TiSe2 (space group P63mc, no. 186) (+1.6% (0001) biaxial strain, out-of-plane dimension fixed) was studied in HSE06+D3(BJ), where its density of states within about 0.2 eV of the Fermi level equals 0.147 states/eV per atom, its energy relative to the unstrained cell equals 4.272 meV/atom and its mean in-plane stress, positive in tension equals 2.114 GPa. Within GGA-PBEsol, Ca2Rh6B (space group Fm-3m, no. 225) is found to have a density of states within about 0.2 eV of the Fermi level of 0.711 states/eV per atom, a shear modulus (Hill average) of 71.30 GPa, a Young's modulus (Hill average) of 187.9 GPa, an elastic constant C11 of 247.1 GPa, an elastic constant C12 of 133.8 GPa and an elastic constant C44 of 83.15 GPa. CoO (space group P42/mmc, no. 131) was studied in MS0, where its density of states within about 0.2 eV of the Fermi level equals 0.625 states/eV per atom, its mean Fermi velocity equals 1.531 10⁵ m/s, its spin polarisation near the Fermi level equals -94.46 % and its largest spin moment on one atom equals 1.033 μB. When CoO (NaCl type, Fm-3m) is measured, the ordered moment is 3.8 μB (for Co, extrapolated to 0 K). Nb3Co2Al3 (space group P-62m, no. 189) (in the Nb3Co2In3 lattice) was studied in r²SCAN, where its density of states within about 0.2 eV of the Fermi level equals 0.386 states/eV per atom, its spin polarisation near the Fermi level equals 7.46 % and its largest spin moment on one atom equals 1.300 μB. Within HSE06, CuCoZnGa (space group F-43m) is found to have a density of states within about 0.2 eV of the Fermi level of 0.195 states/eV per atom, a spin polarisation near the Fermi level of -11.36 % and a largest spin moment on one atom of 1.847 μB. Within r2SCAN+rVV10, MnCo2Al (space group Fm-3m, no. 225) (+1.6% (001) biaxial strain, out-of-plane dimension fixed) is found to have a density of states within about 0.2 eV of the Fermi level of 0.633 states/eV per atom, a mean Fermi velocity of 1.876 10⁵ m/s, a spin polarisation near the Fermi level of 18.49 %, a largest spin moment on one atom of 2.966 μB, an energy relative to the unstrained cell of 7.732 meV/atom and a mean in-plane stress, positive in tension of 6.523 GPa. Within HSE06, RuRh2Pt (space group I-4m2) is found to have a density of states within about 0.2 eV of the Fermi level of 0.883 states/eV per atom and a mean Fermi velocity of 5.837 10⁵ m/s. Within vdW-DF2, Pb2CrReO6 (space group Fm-3m, no. 225) (remark: doubtful) is found to have a density of states within about 0.2 eV of the Fermi level of 0.249 states/eV per atom, a spin polarisation near the Fermi level of -99.64 % and a largest spin moment on one atom of 2.346 μB. Within r²SCAN, L21 Cu2ZnAl is found to have a density of states within about 0.2 eV of the Fermi level of 0.168 states/eV per atom, a mean Fermi velocity of 14.46 10⁵ m/s, a Drude plasma energy (mean over directions) of 8.527 eV and a resistivity times mean free path, ρλ (mean over directions) of 9.650 10⁻¹⁶ Ω m². FePd5 (space group Cmmm, no. 65) was studied in mBEEF, where its density of states within about 0.2 eV of the Fermi level equals 0.694 states/eV per atom, its spin polarisation near the Fermi level equals -55.69 % and its largest spin moment on one atom equals 3.531 μB. Within TM, LaCuP (space group P63/mmc, no. 194) (remark: doubtful: the average over energy may be far from the value at the Fermi level itself, and can even change the other way) is found to have a density of states within about 0.2 eV of the Fermi level of 0.775 states/eV per atom. HfNi5 (space group Cmmm, no. 65) was studied in r²SCAN, where its density of states within about 0.2 eV of the Fermi level equals 0.996 states/eV per atom.